formula	symmetry	system	method	remark	result	experiment
MoAu3Zn2	#123	-	DFT (r2SCAN)	-	density 14.34 g/cm³; mean distance to the nearest neighbour 2.764 Å; lattice constant a 2.882 Å; lattice constant c 11.40 Å; mean distance from the Au site to its 12 nearest neighbours 2.819 Å	-
Na4BaGe2Si10B2O30	#2	-	DFT (r2SCAN)	-	density 3.31 g/cm³; energy above competing phases -6 meV/atom; cohesive energy 6.01 eV/atom	-
LiBaSb	#194	-	r2SCAN+rVV10	-	density 4.66 g/cm³; energy above competing phases -69 meV/atom; cohesive energy 3.36 eV/atom	-
amorphous As43Te32Se25	-	-	r2SCAN+rVV10	a learned potential made the glass	density 5.00 g/cm³	-
Ga2Sn2O7(N2O)	#4	-	r2SCAN+rVV10	-	density 5.30 g/cm³; energy above competing phases 89 meV/atom; cohesive energy 4.79 eV/atom	-
CaCuBi2	#129	-	r2SCAN+rVV10	-	density 8.57 g/cm³	-
Ta20B13	#140	without spin polarization	DFT (r2SCAN)	-	density 14.88 g/cm³; cohesive energy 7.96 eV/atom; states at Fermi level 0.293 per eV per atom	-
Pd6Bi	R-3m	-	DFT (r2SCAN)	elastically unstable	density 12.4 g/cm³	-
Fe13Si3	#221	-	DFT (r2SCAN)	-	density 7.42 g/cm³	-
Ba4As2Te	P-4	-	r2SCAN+rVV10	-	density 5.35 g/cm³; energy above competing phases -41 meV/atom; cohesive energy 4.12 eV/atom	-
BaLu2O4	#62	-	DFT (r2SCAN)	-	density 8.76 g/cm³; energy above competing phases -5 meV/atom; cohesive energy 6.69 eV/atom	-
Cr2P	#189	-	r2SCAN+rVV10	-	density 5.73 g/cm³; energy above competing phases -17 meV/atom; cohesive energy 4.09 eV/atom; states at Fermi level 0.64 per eV per atom	-
Li2CdGe	#216	-	DFT (r2SCAN)	-	density 4.95 g/cm³; energy above competing phases 8 meV/atom; cohesive energy 2.35 eV/atom	-
GdFe3Be2	P6/mmm	-	DFT (r2SCAN)	-	density 7.12 g/cm³; energy above competing phases 83 meV/atom; cohesive energy 4.30 eV/atom; states at Fermi level 0.65 per eV per atom	-
BaBe2N2	#140	-	SCAN	-	density 4.55 g/cm³	-
SrIrF6	#225	-	DFT (r2SCAN)	-	density 4.00 g/cm³	-
Ca2MnV3O6	#12	-	DFT (r2SCAN)	-	density 4.80 g/cm³; energy above competing phases 115 meV/atom; cohesive energy 5.69 eV/atom	-
PrRhIn	#189	-	DFT (r2SCAN)	-	density 8.73 g/cm³; energy above competing phases 7 meV/atom; states at Fermi level 0.74 per eV per atom	-
NaSbP2S6	#4	-	r2SCAN+rVV10	-	density 2.92 g/cm³; energy above competing phases 8 meV/atom; cohesive energy 3.48 eV/atom	-
orthorhombic CuGeO3	-	-	r2SCAN+U+rVV10	-	density 5.26 g/cm³; energy above competing phases 43 meV/atom	density 5.1 g/cm³ (300 K)
NiVTcO7	R-3	-	r2SCAN+U+rVV10	-	density 4.36 g/cm³; energy above competing phases 13 meV/atom	-
La2TiAu4O2	#63	-	DFT (r2SCAN)	-	density 11.15 g/cm³; cohesive energy 5.26 eV/atom; states at Fermi level 0.351 per eV per atom	-
Ba2InSbAs	#11	-	r2SCAN+rVV10	-	density 5.35 g/cm³	-
Sc4TaN5	#71	-	DFT (r2SCAN)	-	density 6.47 g/cm³; energy above competing phases 37 meV/atom; cohesive energy 6.83 eV/atom; states at Fermi level 0.17 per eV per atom	-
Mo2C	#162	-	DFT (r2SCAN)	-	density 9.07 g/cm³; energy above competing phases 19 meV/atom; cohesive energy 6.41 eV/atom; states at Fermi level 0.64 per eV per atom	Mo2C (phase not stated): density 9.2 g/cm³ (300 K); Mo2C (β, hexagonal, P63/mmc): cohesive energy 7.18 eV per atom (atomization energy from thermochemical data at 298 K)
Li3Mg6Sb3N2	#164	-	r2SCAN+rVV10	-	density 3.68 g/cm³; energy above competing phases 261 meV/atom; cohesive energy 2.93 eV/atom; states at Fermi level 0.30 per eV per atom	-
Ba16Zr3Ti12IrO48	#160	-	DFT (r2SCAN)	-	density 6.23 g/cm³; energy above competing phases 3 meV/atom; cohesive energy 6.46 eV/atom	-
Ni2GeTe5	P-3m1	-	r2SCAN+rVV10	-	density 7.19 g/cm³; energy above competing phases 8 meV/atom; cohesive energy 3.49 eV/atom; states at Fermi level 0.44 per eV per atom	-
AgCuAs2O6	#15	-	DFT (r2SCAN)	elastically unstable	density 4.98 g/cm³	-
TiGeMoO6	#7	-	r2SCAN+U	-	density 5.52 g/cm³; energy above competing phases 31 meV/atom	-
MgGa12	#204	-	DFT (r2SCAN)	-	density 6.07 g/cm³	-
Nd2CdO2Se2	#137	-	r2SCAN+rVV10	-	density 6.61 g/cm³; energy above competing phases 7 meV/atom	-